Simulation summary

Compound	Symmetry	Method	Result
Co₂(PO₄)Cl	#15	r²SCAN+U	unit-cell volume 840.3 Å³; number of atoms in the cell 64
K₃NaCuCl₆	#166	DFT-PBEsol	unit cell volume (hexagonal axes, Z = 3) 909.3 Å³; volume per atom 27.56 Å³
Cs₂MgHg₂Te₄	#72	DFT-r2SCAN	volume of the unit cell 1421 Å³; number of formula units Z 4; volume per atom 39.47 Å³
PdSn₂	#225	DFT-PBEsol	volume of the unit cell (12 atoms) 267.5 Å³; volume per atom 22.29 Å³
Cs₄MgCdSn₂	#8	DFT-PBEsol	cell volume 2146 Å³; number of formula units Z 6; volume per atom 44.71 Å³
V2Al	Cmcm	SCAN+rVV10	volume of the conventional unit cell (12 atoms) 165.1 Å³; volume per atom 13.76 Å³
GeSi₃	#156	DFT-r2SCAN	volume of the conventional unit cell 165.4 Å³; number of formula units Z 2
La₂GaAl₂Ge	#38	r²SCAN+SOC	cell volume 289.5 Å³; number of formula units Z 2
C₁₆H₁₀HgN₄O₂	#2	rVV10	volume of the conventional unit cell 340.2 Å³; number of atoms in the cell 33
SnGeSe2	R-3m	DFT-PBE	volume of the conventional unit cell (hexagonal axes, 12 atoms) 301.0 Å³
Mg₂Cd₂Te₃S	#8	SOGGA	unit cell volume 490.0 Å³; number of atoms in the cell 16
K₂SnAs₂S₆	#147	r²SCAN+rVV10	unit cell volume 277.2 Å³; number of atoms in the cell 11
Cu₂ZnGeSe₄ (copper zinc germanium selenide)	#5	MACE-MPA-0 (machine-learned potential)	cell volume V 361.9 Å³; number of formula units Z 2
Ta2NbSi	I-4	DFT-PBE	volume of the conventional unit cell 546.2 Å³; number of atoms in the cell 32
Ba₃PtPo₂	#164	r²SCAN+rVV10	unit cell volume 243.5 Å³; number of formula units Z 1
KF (potassium fluoride)	#216	DFT-PBE	cell volume V (Z = 4) 210.7 Å³
LiLuTeS	#156	r²SCAN+rVV10	conventional cell volume (Z = 1) 100.7 Å³; volume per atom 25.18 Å³
Ir6PtB3	R3m	DFT-PBEsol	cell volume (hexagonal axes, 30 atoms) 360.6 Å³
MoSb₂	#58	DFT (LDA)	cell volume 137.4 Å³; number of atoms in the cell 6
PdGeTe₃	#12	r²SCAN+rVV10	unit cell volume 603.8 Å³; number of atoms in the cell 20; volume per atom 30.19 Å³
Ag₂TlAsS₄	#23	PET-MAD-S 1.6 (machine-learned potential)	volume of the unit cell 383.4 Å³; number of atoms in the cell 16
SiH	#166	rev-vdW-DF2	unit cell volume (hexagonal axes, Z = 6) 192.4 Å³
InGa3P4	P3m1	GFN1-xTB (tight binding)	unit-cell volume 185.3 Å³; number of formula units Z 1
BaPbZr₂O₆	#38	DFT (LDA)	cell volume 284.5 Å³; number of atoms in the cell 20